First-principles data

crystal & symmetry & functional & high-frequency dielectric constant ε$_∞$ \\
\hline
K3Na(SO4)2 & P-3m1 & r2SCAN & 2.28 \\
Ta$_2$O$_{11}$C$_4$ & Cmmm, No. 65 & r2SCAN & 3.22 \\